## Ag6InGa5 (C2/m)
r2SCAN results
theoretical bandgap energy: 0.00 eV